CaFeRhAs2 (space group I-4m2)
functional: r2SCAN
electrons per atom (filled shells, Fe 3d): 6.8
band centre from the Fermi level (filled shells, Fe 3d): -2.71 eV
electrons per atom (filled shells, Rh 4d): 8.5
band centre from the Fermi level (filled shells, Rh 4d): -3.03 eV
electrons per atom (filled shells, As 4s): 1.7
band centre from the Fermi level (filled shells, As 4s): -12.10 eV

intermetallic Mg6Zn2Ga (space group Immm, #71)
functional: r2SCAN
electrons per atom (filled shells, Zn 3d): 10
band centre from the Fermi level (filled shells, Zn 3d): -7.82 eV
electrons per atom (filled shells, Ga 4s): 1.7
band centre from the Fermi level (filled shells, Ga 4s): -6.34 eV
electrons per atom (filled shells, Ga 4p): 3.7
band centre from the Fermi level (filled shells, Ga 4p): -2.66 eV

intermetallic Pd2PtCd (space group Cmmm, #65)
functional: r2SCAN
electrons per atom (filled shells, Pd 4d): 9.4
band centre from the Fermi level (filled shells, Pd 4d): -2.56 eV
electrons per atom (filled shells, Pt 5d): 9.1
band centre from the Fermi level (filled shells, Pt 5d): -2.81 eV
electrons per atom (filled shells, Cd 4d): 10
band centre from the Fermi level (filled shells, Cd 4d): -8.94 eV

Y3Al2Sn4 (space group C2/m)
functional: r2SCAN
electrons per atom (filled shells, Sn 5p): 2.9
band centre from the Fermi level (filled shells, Sn 5p): -2.77 eV

intermetallic CuZn2Ga8 (space group C2/m, #12)
functional: r2SCAN
electrons per atom (filled shells, Ga 4p): 2.1
band centre from the Fermi level (filled shells, Ga 4p): -4.02 eV

LiSr2Al(CN2)4 (space group C2/c, #15)
functional: r2SCAN
electrons per atom (filled shells, Al 3p): 0.9
band centre from the valence band top (filled shells, Al 3p): -5.61 eV
electrons per atom (filled shells, C 2p): 1.9
band centre from the valence band top (filled shells, C 2p): -4.62 eV
electrons per atom (filled shells, N 2p): 4.1
band centre from the valence band top (filled shells, N 2p): -3.15 eV

rubidium lead tantalum sulfide RbPbTaS4 (space group P2_1/m, #11)
functional: r²SCAN+rVV10
electrons per atom (filled shells, Rb 4p): 6.0
band centre from the valence band top (filled shells, Rb 4p): -9.85 eV
electrons per atom (filled shells, Pb 6s): 2.0
band centre from the valence band top (filled shells, Pb 6s): -6.46 eV
electrons per atom (filled shells, Pb 6p): 1.4
electrons per atom (filled shells, Ta 5d): 3.6

strontium hafnium iridium oxide Sr2HfIrO6 (space group Fm-3m, #225)
functional: r2SCAN
electrons per atom (filled shells, Hf 5d): 1.9
band centre from the Fermi level (filled shells, Hf 5d): -4.99 eV
electrons per atom (filled shells, Ir 5d): 6.7
band centre from the Fermi level (filled shells, Ir 5d): -3.77 eV
electrons per atom (filled shells, O 2p): 5.1
band centre from the Fermi level (filled shells, O 2p): -4.22 eV

La6Ag2N (space group P21/c)
functional: r2SCAN
electrons per atom (filled shells, N 2p): 3.9
band centre from the Fermi level (filled shells, N 2p): -3.36 eV

radium arsenide RaAs3 (space group C2/m, #12)
functional: r²SCAN+rVV10
electrons per atom (filled shells, As 4s): 1.7
band centre from the Fermi level (filled shells, As 4s): -11.30 eV
electrons per atom (filled shells, As 4p): 3.7
band centre from the Fermi level (filled shells, As 4p): -3.48 eV

intermetallic CaPt2Ga (space group R-3m, #166)
functional: r2SCAN
electrons per atom (filled shells, Pt 5d): 9.1
band centre from the Fermi level (filled shells, Pt 5d): -3.56 eV
electrons per atom (filled shells, Ga 4s): 1.3
band centre from the Fermi level (filled shells, Ga 4s): -7.17 eV
electrons per atom (filled shells, Ga 4p): 2.4
band centre from the Fermi level (filled shells, Ga 4p): -3.90 eV

GdY2SbO7 (space group Cmcm, #63)
functional: r2SCAN
electrons per atom (filled shells, Sb 5s): 0.7
band centre from the valence band top (filled shells, Sb 5s): -7.86 eV
electrons per atom (filled shells, Sb 5p): 1.1
band centre from the valence band top (filled shells, Sb 5p): -4.60 eV
electrons per atom (filled shells, O 2p): 5.0
band centre from the valence band top (filled shells, O 2p): -2.06 eV